Simulation summary

When Mo1 Se4 V1 (#187) is calculated with DFT-LDA, the total magnetic moment is 0.81 μB per formula unit.